First-principles data

* orthorhombic Cu2CdGeSe4: r2SCAN square root of the per-axis mean-square displacement (MSD) of Cu at 298 K 0.136 angstrom, square root of the per-axis mean-square displacement (MSD) of Cd at 298 K 0.132 angstrom, square root of the per-axis mean-square displacement (MSD) of Ge at 298 K 0.097 angstrom, square root of the per-axis mean-square displacement (MSD) of Se at 298 K 0.106 angstrom
* Ca3MgO4 (space group Cmmm), interstitial H: HSE06 (1+/1-) defect level above the top of the valence band 3.83 eV, (1+/1-) defect level below the bottom of the conduction band 1.78 eV
* Li6Gd(BO3)3 (space group P21/c, No. 14): r2SCAN Gd-site V_zz 9.14 ×10²¹ V/m², EFG asymmetry (Gd) 0.31, magnitude of the Gd quadrupole coupling constant 281 MHz, highest-frequency Gd NQR line 142 MHz
* Fr2RbTlCl6 (space group Fm-3m, No. 225): r2SCAN+rVV10 mean Bader charge on francium atoms 0.90 e, mean Bader charge on rubidium atoms 0.84 e, mean Bader charge on thallium atoms 1.42 e, mean Bader charge on chlorine atoms -0.68 e
* Ta5GeB2 (space group I4/mcm, No. 140): r2SCAN calculated density 14.65 g/cm^3, decomposition energy ΔE_d (compound minus competing phases) -44 meV/atom, E_coh 7.62 eV atom⁻¹, DOS at the Fermi level 0.30 per eV per atom
* Ba6RhPd2Pt (space group R3, No. 146): r2SCAN Rh-site V_zz -1.73 ×10²¹ V/m², EFG asymmetry (Rh) 0.00
* MgTe0.625S0.375/cadmium selenide interface grown on GaSb(001): HSE06 + SOC conduction band offset of CdSe with respect to MgTe0.625S0.375 -1.503 eV, valence band offset of MgTe0.625S0.375 with respect to CdSe 0.123 eV, calculated energy gap of MgTe0.625S0.375 2.769 eV, calculated energy gap of CdSe 1.388 eV
* PtIn6Si2O9 (space group Fm-3m, No. 225), T = 600 K: r2SCAN median mean free path Λ of thermal energy carriers 13 nm, median group velocity v_g of the heat carriers 2.7 km s⁻¹, median τ of heat-carrying phonons 4.3 ps
* Hf6BC5 (space group C2/m): r2SCAN with the coupling to phonons electronic heat capacity coefficient γ_el (r2SCAN functional) 7.47 mJ/(mol K²)
* MgHg2CdSe4 (space group I-42m, No. 121), n-type carriers: r2SCAN + SOC (remark: The undoped crystal's own electrons and holes change the coefficient by 10 μV/K or more up to 10¹⁸ per cm³ at 900 K, and the second set's often at heavier doping and lower temperature too. Those values hang on the gap, and on giving electrons and holes the same relaxation time. r2SCAN usually makes a gap too narrow. HSE06 gives these bands a gap of 1.03 eV) thermoelectric power (TEP) at 600 K with doping of 1e+18 per cubic centimetre -271 uV/K, thermoelectric power (TEP) at 600 K with doping of 1e+19 per cubic centimetre -113 uV/K
* MgY2HfO6 (space group P21/c, No. 14), substitutional N impurity at the O site (N_O) (site 3 of 3), substituted fraction x = 1/24: HSE06 a 5.390 angstrom, lattice parameter b 5.644 angstrom, c 9.564 angstrom, average bond length at the dopant site (4 nearest neighbors) 2.259 angstrom, volume change per atom 0.816 %
* TlPbBr2Cl (space group Cmcm, No. 63): r2SCAN+rVV10 bromine 4p occupation number per atom 5.4, band center ε_4p − E_VBM of occupied Br states -1.59 eV, chlorine 3p occupation number per atom 5.5, band center ε_3p − E_VBM of occupied Cl states -2.17 eV
* SrMgNiH4 (space group P213, No. 198), H vacancy defect (v_H), 4a position, fractional coordinates 0.93, 0.93, 0.93, equilibrated with the crystal's decomposition phases: r2SCAN with HSE06 band edges (remark: further charges may be stable) defect formation energy E^f for a mid-gap Fermi level 0.84 eV
* C18H32CdN6O8 (space group C2, No. 5): r2SCAN+rVV10 shear modulus 5.0 GPa, Young modulus 13.5 GPa, Poisson's coefficient ν 0.34, calculated density 1.59 g/cm^3, bulk modulus (K) 13.8 GPa, universal elastic anisotropy index 4.6
* C3H5N7O2 (space group Cc, No. 9): r2SCAN+rVV10 shifted to the HSE06 gap direct absorption edge (α = 1 μm⁻¹) 4.45 eV, calculated E_onset − E_g 0.29 eV, direct absorption edge (α = 10 μm⁻¹) 4.51 eV, direct contribution to the absorption coefficient at 589 nm 0.00 per μm, ideal PCE at 0.5 μm absorber thickness (direct transitions only) 0.0 %
* A15 V3Si (space group Pm-3n): revTPSS elastic stiffness coefficient c33 268 GPa, elastic stiffness coefficient c44 72.7 GPa, elastic stiffness coefficient c66 72.7 GPa [measured: C44 = 80.99 GPa (A15, single crystal, 298 K)]